Calculated properties

Pb<sub>5</sub>InAg (P4/mmm) / HSE06 / cell volume: 209.2 Å³ / number of atoms in the cell: 7
Zn<sub>4</sub>Ca<sub>3</sub>BaGe<sub>4</sub> (C2/m) / PET-OMat-S (machine-learned potential) / volume of the conventional unit cell: 569.8 Å³ / number of atoms in the cell: 24
WNa<sub>2</sub>O<sub>4</sub> (Fd-3m) / r²SCANh / volume of the unit cell (56 atoms): 747.0 Å³
Cs2TlScI6 (Fm-3m) / r2SCAN / volume of the unit cell: 1926 Å³ / number of formula units Z: 4 / volume per atom: 48.16 Å³
TiZr2N3 (P63/mmc) / r2SCAN / unit-cell volume: 159.1 Å³ / number of atoms in the cell: 12
CoCsSe<sub>2</sub> (C2/m) / PBEsol+U / unit cell volume (8 atoms): 183.9 Å³
BaCa2Au3 (Cmmm) / r2SCAN / cell volume V: 313.7 Å³ / number of atoms in the cell: 12
AlIn<sub>4</sub>P<sub>2</sub>As<sub>3</sub> (Cm) / PBEsol / cell volume V: 517.9 Å³ / number of atoms in the cell: 20